{"formula": "Pt₃IrS₈ (platinum iridium sulfide)", "sg": "P2/m", "xc": "r²SCAN", "unit cell volume (Z = 2) [Å³]": 462.5}
{"formula": "V-Pt-Zn compound VPt₃Zn₂", "sg": "P4/mmm", "xc": "SevenNet-l3i5 (machine-learned potential)", "volume of the conventional unit cell [Å³]": 87.36, "number of atoms in the cell": 6}
{"formula": "Y₂La₂ON₃", "sg": "Pm", "xc": "r²SCAN", "cell volume V [Å³]": 129.5, "number of atoms in the cell": 8, "volume per atom [Å³]": 16.18}
{"formula": "Co-Pd-Ni compound CoPd₄Ni₃", "sg": "P3m1", "xc": "r²SCAN", "cell volume [Å³]": 103.9, "number of atoms in the cell": 8}
{"formula": "Sr₃W₂O₉ (strontium tungsten oxide)", "sg": "C2/c", "xc": "r²SCAN", "volume of the unit cell [Å³]": 724.1, "number of formula units Z": 4}
{"formula": "Ta2TiSi2C5", "sg": "P3m1", "xc": "HSE", "cell volume [Å³]": 123.0, "number of formula units Z": 1, "volume per atom [Å³]": 12.30}
{"formula": "Ba₃CuGe₅ (barium copper germanide)", "sg": "P31m", "xc": "r2SCAN+rVV10", "conventional cell volume (9 atoms) [Å³]": 239.0}
{"formula": "ThVB₄ (thorium vanadium boride)", "sg": "Pbam", "xc": "GGA-PBEsol", "volume of the conventional unit cell (Z = 4) [Å³]": 256.8}